DFT results

Formula	Space group	Method	Result
Sc2RuNi	No. 123	PET-OMAD-S (machine-learned potential)	volume of the unit cell (4 atoms) 62.32 Å³; volume per atom 15.58 Å³
Ge9Sn2C	No. 8	DFT (PBEsol)	unit cell volume 1069 Å³; number of atoms in the cell 48
TlCdAsCl6	No. 149	DFT (PBEsol)	unit cell volume (Z = 1) 262.7 Å³
AgTlI2	No. 140	HSE06 hybrid DFT	cell volume V 563.1 Å³; number of formula units Z 4
SrCd5Se6	C2/m	HSE06 hybrid DFT	unit-cell volume 582.8 Å³; number of formula units Z 2
AgMgGaSe3	No. 21	r²SCAN+rVV10	conventional cell volume (Z = 4) 599.8 Å³; volume per atom 24.99 Å³
Zr3Cu3SiGe2	No. 189	PET-OMat-S (machine-learned potential)	conventional cell volume (Z = 1) 145.9 Å³
Ge2SiSe4	No. 14	r²SCAN+rVV10	volume of the unit cell (Z = 4) 721.8 Å³
Lu2Ir3Ga	No. 166	DFT (PBEsol)	unit cell volume (hexagonal axes) 305.6 Å³; number of formula units Z 3
Ga2AlNSb2	No. 44	r²SCAN+SOC	unit cell volume 254.6 Å³; number of atoms in the cell 12; volume per atom 21.22 Å³
LiBiCl4	No. 12	PBE+D3(BJ)	cell volume (12 atoms) 307.8 Å³; volume per atom 25.65 Å³
Si2H2Cl4	No. 14	rVV10	unit cell volume (Z = 2) 356.8 Å³
Cu3Mg	No. 221	HSE03	conventional cell volume 54.07 Å³; number of formula units Z 1
Sn2TiGeS4Se4	C2	r2SCAN meta-GGA	unit cell volume 686.4 Å³; number of atoms in the cell 24
H2InIBr4	P1	HSE06+D3(BJ)	volume of the conventional unit cell 235.6 Å³; number of formula units Z 1
WMoGeSi3	No. 38	PET-MAD-S 1.6 (machine-learned potential)	unit-cell volume 164.6 Å³; number of atoms in the cell 12; volume per atom 13.71 Å³
BaRh3B2	No. 191	r²SCAN+SOC	unit-cell volume (6 atoms) 84.49 Å³
CsBrF2	No. 123	r²SCAN+rVV10	cell volume V 102.4 Å³; number of atoms in the cell 4; volume per atom 25.60 Å³
MgZn5Te6	Cm	DFT (PBE)	conventional cell volume 729.0 Å³; number of formula units Z 2
MgZn	No. 65	r2SCAN meta-GGA	cell volume V (8 atoms) 139.3 Å³
beta-SrCN2	-	r2SCAN meta-GGA	volume of the unit cell (hexagonal axes, Z = 3) 206.3 Å³
pyrochlore Lu2Ti2O7	-	HSE06 hybrid DFT	unit cell volume 997.9 Å³; number of atoms in the cell 88
Nb6SnSb	No. 200	r2SCAN meta-GGA	volume of the conventional unit cell 148.3 Å³; number of atoms in the cell 8
SrAg2ZnGa	Imm2	r2SCAN meta-GGA	volume of the conventional unit cell (10 atoms) 218.4 Å³
CaPbF6	No. 148	DFT (PBEsol)	unit cell volume (hexagonal axes, 24 atoms) 302.8 Å³; volume per atom 12.62 Å³
chalcopyrite AgFeSe2	-	HSE06 hybrid DFT	unit cell volume 394.3 Å³; number of atoms in the cell 16; volume per atom 24.64 Å³
Sb4S3	No. 62	r²SCAN+D4	unit-cell volume (Z = 4) 877.8 Å³
cristobalite-type GeO2	No. 92	MACE-MPA-0 (machine-learned potential)	volume of the conventional unit cell (12 atoms) 193.3 Å³
Pd5Mg	C2/m	DFT (PBEsol)	unit cell volume 177.1 Å³; number of formula units Z 2
wurtzite BAs	-	r2SCAN meta-GGA	unit cell volume 54.76 Å³; number of formula units Z 2; volume per atom 13.69 Å³
tetragonal YOF	-	r2SCAN meta-GGA	unit cell volume 80.10 Å³; number of atoms in the cell 6; volume per atom 13.35 Å³
ZrNi2Cu3	No. 191	r²SCAN+rVV10	unit cell volume (Z = 1) 77.68 Å³